Calculated properties

With MACE-MPA-0 (machine-learned potential), we obtain for Al₃NPAs (space group P3m1) a cell volume of 106.5 Å³ and a number of formula units Z of 1.